First-principles data

Q: What does PET-MAD-S 1.6 (machine-learned potential) give for In3AlSbPAs2 (space group Cm)?
A: The cell volume per atom is 27.7 Å^3/atom.

Q: What does DFT-PBEsol give for cerium fluorosulfide (space group P4/nmm)?
A: The lattice parameter a is 3.881 angstrom, the cell parameter along the c axis is 6.896 angstrom, the ρ_calc is 6.112 g/cm³, the ⟨dNN⟩ is 2.634 angstrom, the distance from sulfur to the closest atom in its first coordination shell is 2.845 angstrom and the longest center-to-vertex distance in the S coordination polyhedron is 3.417 angstrom.
When it is measured, a = 4 Å (PbFCl type, X-ray powder diffraction) and the density is 5.678 g/cm³ (tetragonal PbFCl type, X-ray density).

Task: estimate the DFT-r2SCAN result for CaPd3Al2 (space group P6/mmm).
Answer: cell volume per atom 17.7 Å^3/atom

Q: What does r²SCAN+U give for LiFeAs2O7 (space group C2)?
A: The first moment of the normalized lithium partial phonon density of states is 277 cm-1, the first moment of the normalized iron partial phonon density of states is 253 cm-1, the first moment of the normalized arsenic partial phonon density of states is 327 cm-1 and the first moment of the normalized oxygen partial phonon density of states is 464 cm-1.

Task: estimate the r²SCAN+rVV10 result for Y6Ge2TeSe3 (space group C2/m).
Answer: absorption cross section per particle volume (C_abs/V) for a small sphere immersed in water, 400 to 700 nm 16 μm²/μm³ and absorption cross section per particle volume (C_abs/V) for a small sphere immersed in water, 700 to 1350 nm 11 μm²/μm³

Task: estimate the DFT-r2SCAN result for Lu5In5Te8Se2 (space group R-3m).
Answer: E_f -1.13 eV/atom

Q: What does DD-RSH-CAM give for a Bi-on-Ba antisite defect (Bi_Ba) in monoclinic Ba2BiSbO6 (remark: further charges may be stable)?
A: The transition level ε(0/+) measured from the VBM is 2.86 eV and the transition level ε(0/+) measured down from the CBM is 0.62 eV.

Q: What does DFT-HSE06 give for CuCd24Be7Se32 (space group P-43m)?
A: The computed E_gap is 0.52 eV.

Task: estimate the HISS result for ordered Ta0.5Nb0.5W3 (space group P4/mmm) (remark: without LO-TO splitting).
Answer: highest-frequency Γ mode without LO–TO splitting 273 cm-1

Q: What does DFT-HSE06 give for lithium metagallate (space group Cm)?
A: The computed smallest direct gap is 3.34 eV, the ρ_calc is 4.22 g/cm³ and the energy relative to competing phases is 24 meV per atom.
When LiGaO2 (orthorhombic, Pna21) is measured, the band gap is 5.6 eV. When LiGaO2 (orthorhombic, class 2mm, Pna21) is measured, the density is 4.19 g/cm³.

Q: What does DFT-r2SCAN give for ordered Ga0.875Al0.125As (space group F-43m)?
A: The first moment of the normalized gallium partial phonon density of states is 176 cm-1, the first moment of the normalized aluminum partial phonon density of states is 308 cm-1 and the first moment of the normalized arsenic partial phonon density of states is 186 cm-1.

Q: What does DFT-r2SCAN give for Au4Ge2Bi3 (space group P-1)?
A: The EFG tensor eigenvalue Vzz for Ge is -3.66 ×10²¹ V/m², the asymmetry parameter of the electric field gradient at Ge is 0.53, the size of the Ge NMR quadrupolar coupling CQ is 17.4 MHz and the highest nuclear quadrupole resonance frequency of germanium is 2.83 MHz.

Q: What does r²SCAN+U+rVV10 give for Cs2LiMnBr6 (space group P-3m1)?
A: The highest nuclear quadrupole resonance frequency of bromine is 98.2 MHz.

Q: What does DFT-HSE06 give for Mg3Cu2In (space group P4/mmm)?
A: The E_f is -0.11 eV/atom.

Q: What does DFT-r2SCAN give for Mn2Al (space group I4/mmm)?
A: The ρλ along the worst axis is 18.7 ×10⁻¹⁶ Ω m².

Task: estimate the r²SCAN+rVV10 result for CuCd2GaSe4 (space group I-42m).
Answer: rms thermal displacement of Cu atoms parallel to c at 298 K 0.146 angstrom, 298 K rms displacement ⟨u_⊥c²⟩^(1/2) of copper atoms 0.143 angstrom, rms thermal displacement of Cd atoms parallel to c at 298 K 0.128 angstrom, 298 K rms displacement ⟨u_⊥c²⟩^(1/2) of cadmium atoms 0.137 angstrom, rms thermal displacement of Ga atoms parallel to c at 298 K 0.107 angstrom and 298 K rms displacement ⟨u_⊥c²⟩^(1/2) of gallium atoms 0.110 angstrom

Task: estimate the r²SCAN+rVV10 result for Si0.62Al0.38O1.81 glass (remark: a learned potential made the glass; this method failed its lab check; its conductivities tend to be low).
Answer: thermal conductivity at 300 K from Allen-Feldman theory 0.911 W/(m K) and thermal diffusivity coefficient at 300 K 0.517 mm²/s

Task: estimate the DFT-r2SCAN result for lanthanum magnesium titanate (space group C2/m).
Answer: electron mass parallel to the b-axis 1.5 m_0, effective mass of electrons at an angle of 14° to the crystallographic c axis 2.3 m_0 and mn* at 14° to the bc-plane normal 7.8 m_0

Task: estimate the r²SCAN+rVV10 result for the orthorhombic InGaN2(010) [wurtzite (10-10)]/α-CdP2(100) interface.
Answer: W_sep 1.50 J/m^2, shortest film–substrate distance 2.22 angstrom and interface dipole 0.0824 eV

Q: What does DFT-r2SCAN give for YScGe2O7 (space group C2)?
A: The mean atoms-in-molecules (AIM) basin volume for Y is 13.0 Å3, the mean atoms-in-molecules (AIM) basin volume for Sc is 8.7 Å3, the mean atoms-in-molecules (AIM) basin volume for Ge is 7.6 Å3 and the mean atoms-in-molecules (AIM) basin volume for O is 15.3 Å3.

Q: What does DFT-r2SCAN give for vanadium(II) sulfide (space group Cmcm)?
A: The m*_DOS (electrons) is 5.6 m_0, the effective density of states in the conduction band at 300 K is 3.3e+20 cm^-3, the spacing of the two lowest conduction bands in the spin channel of the CBM is 0.00 eV, the mh* is 3.6 m_0, the m*_DOS,h is 8.6 m_0 and the effective density of states for holes at T = 300 K is 6.3e+20 cm^-3.

Q: What does DFT-r2SCAN give for Mo2CoNi (space group Pmmm)?
A: The mean Bader effective charge QB of Mo is 0.43 e, the mean Bader effective charge QB of Co is -0.35 e and the mean Bader effective charge QB of Ni is -0.50 e.

Q: What does SevenNet-0 (machine-learned potential) give for ordered Rb0.5K0.5H (space group R3m)?
A: The Hill-averaged shear modulus GH is 7.50 GPa, the modulus of elasticity (Hill average) is 19.14 GPa, the elastic constant C11 is 26.93 GPa, the elastic constant C12 is 10.10 GPa, the elastic constant C13 is 5.94 GPa and the elastic constant C33 is 30.28 GPa.

Q: What does r²SCAN+rVV10 give for Y5NiBi2 (space group Pnma)?
A: The minimum Y–Ni interatomic distance is 2.71 angstrom and the minimum Y–Bi interatomic distance is 3.14 angstrom.

Q: What does DFT-r2SCAN give for scandium(III) selenite (space group P63/m)?
A: The mean Bader effective charge QB of Sc is 2.17 e, the mean Bader effective charge QB of Se is 2.14 e and the mean Bader effective charge QB of O is -1.20 e.

Q: What does r²SCAN+rVV10 give for C26H31N3O6 (space group P1)?
A: The cell volume per atom is 9.0 Å^3/atom.

Q: What does DFT-r2SCAN give for CsPb2F7 (space group Cmmm)?
A: The L* value is 27, the CIELAB a* is 35, the CIE b* is 5 and the C*ab is 36.

Task: estimate the DFT-r2SCAN result for Mg2ZrIn5 (space group I4/mmm) (remark: elastically unstable).
Answer: elastic constant C11 58.7 GPa, elastic constant C12 70.6 GPa, elastic constant C13 48.2 GPa, elastic constant C33 99.5 GPa, elastic constant C44 28.4 GPa and elastic constant C66 29.4 GPa

Q: What does r²SCAN, for the best-conducting or the mean polarisation give for β1-Cu3Al (space group Fm-3m)?
A: The lowest plasmon energy (best-conducting or mean polarization) is 2.46 eV.

Task: estimate the r²SCAN+rVV10 result for RhBi4 (space group Ia-3d).
Answer: modulus of rigidity (G) 15.2 GPa, Young's modulus (Y) 41.1 GPa, ν 0.35, ρ_calc 11.1 g/cm³, K 46.4 GPa and universal anisotropy factor AU 1.8
As measured, it has a density of 11 g/cm³ (α, X-ray).

Task: estimate the r²SCAN+rVV10 result for Pm-3m PrCd(110) on Ia-3 Y2O3(110) (remark: this method failed a lab check: work of separation).
Answer: W_sep 1.93 J/m^2

Task: estimate the DFT-r2SCAN result for TaNi5Cu2 (space group I4/mmm).
Answer: unscreened Drude plasma energy 3.06 eV, smallest principal Drude plasma energy ħω_p 2.84 eV, ħω of the lowest plasmon 11.99 eV, localized surface plasmon resonance quality factor −ε1/ε2 at 633 nm 0.22, absorptance averaged over the solar spectrum in the opaque limit 37 % and visible light transmission (VLT) through a 10 nm film 15 %